compound & symmetry & functional & result \\
\hline
Au$_{2}$RuO$_{5}$ & P2$_{1}$/m, no. 11 & r²SCAN & conventional cell volume 238.6 Å³; number of atoms in the cell 16; volume per atom 14.91 Å³ \\
WNi$_{6}$In & P4/mmm, no. 123 & BEEF-vdW & conventional cell volume 101.5 Å³; number of formula units Z 1; volume per atom 12.69 Å³ \\
SrPbHf2O6 & Imm2 & MACE-MPA-0 (machine-learned potential) & conventional cell volume 282.1 Å³; number of formula units Z 2 \\
Pb$_{7}$MgTi$_{8}$O$_{24}$ & Pm-3m, no. 221 & HSE06 & conventional cell volume (Z = 1) 477.2 Å³ \\
Ru$_{3}$RhPt$_{2}$ & P3m1, no. 156 & PET-MAD-S 1.6 (machine-learned potential) & conventional cell volume (6 atoms) 85.32 Å³ \\
Pd7WSe16 & R-3 & r²SCAN+rVV10 & conventional cell volume (hexagonal axes) 1419 Å³; number of atoms in the cell 72 \\
CuZn$_{2}$AlS$_{4}$ & I-42m, no. 121 & HSE06 & conventional cell volume 309.0 Å³; number of formula units Z 2 \\
Cd$_{4}$AgAl$_{3}$ & P4/mmm, no. 123 & r²SCAN & conventional cell volume 153.8 Å³; number of formula units Z 1; volume per atom 19.22 Å³ \\
rock-salt ZrC & Fm-3m & MACE-MPA-0 (machine-learned potential) & conventional cell volume 105.8 Å³; number of formula units Z 4 \\
PdNi$_{2}$InSb & P3m1, no. 156 & r²SCAN & conventional cell volume 81.77 Å³; number of formula units Z 1 \\
BaGa4O7 & Pmn21 & r²SCAN & conventional cell volume (Z = 2) 342.2 Å³ \\
Ni3Ag3Sn2 & P4mm & MACE-MPA-0 (machine-learned potential) & conventional cell volume 129.2 Å³; number of formula units Z 1 \\
SrPb$_{2}$Te$_{3}$ & Immm, no. 71 & r²SCAN & conventional cell volume 431.6 Å³; number of formula units Z 2 \\
GaAlBAs3 & P3m1 & PBE & conventional cell volume (6 atoms) 122.0 Å³ \\
ZrVH4 & R-3m & MACE-MPA-0 (machine-learned potential) & conventional cell volume (hexagonal axes, 18 atoms) 142.8 Å³ \\
MnFePd$_{3}$Co$_{3}$ & P2/m, no. 10 & PBEsol & conventional cell volume 100.8 Å³; number of formula units Z 1 \\